Compound; Symmetry; Functional; Calculated single-spin-channel band gap [eV]
CuMnS2; I-42d; DFT-HSE06; 3.19